First-principles data

formula	symmetry	functional	result
CoGa$_4$	Im$\bar{3}$m	r2SCAN	cell volume 166.7 Å³; number of atoms in the cell 10
HfZrTiSe6	P3m1	r2SCAN+D3(BJ)	cell volume 217.9 Å³; number of atoms in the cell 9
A15 Mo$_3$Ga	-	PBEsol	cell volume (Z = 2) 118.7 Å³
K$_2$PbP$_3$	R$\bar{3}$m	r2SCAN	cell volume (hexagonal axes) 433.1 Å³; number of formula units Z 3